Simulation summary

| crystal | space group | functional | remark | result |
|---|---|---|---|---|
| a-Sn<sub>0.52</sub>In<sub>0.26</sub>Ga<sub>0.22</sub>O<sub>1.76</sub> | - | r2SCAN+rVV10 | a learned potential made the glass | density 6.424 g/cm³; Young's modulus 123.416 GPa; mean coordination of the cations 5.532; mean bond length 2.061 Å; formation energy -1.801 eV/atom |
| MoB2O6 | Pmn21 | r2SCAN+U | - | density 2.99 g/cm³; energy above competing phases 60 meV/atom |
| Ba<sub>2</sub>CaPdO<sub>6</sub> | Fm-3m | DFT-r2SCAN | - | density 5.87 g/cm³ |
| NiPd<sub>5</sub>Zn<sub>4</sub> | P4/mmm | DFT-r2SCAN | - | density 10.3 g/cm³ |